DFT results

formula	space group	case	theory	lattice thermal conductivity [W/m-K]	κL (isotopically pure) [W/m-K]	lattice thermal conductivity at a crystallite size of 100 nm [W/m-K]	phonon thermal diffusivity [mm²/s]	volumetric specific heat at constant volume [MJ/(m³ K)]	heat-capacity-weighted anharmonic linewidth-to-frequency ratio in percent
LiZnPS₄	I4̄	temperature: 600 K	r²SCAN	2.2	2.2	1.6	1.2	1.85	4.8
La₂MoSiO₈	P2₁/c	temperature: 300 K	r²SCAN	1.6	1.6	1.5	0.72	2.28	2.8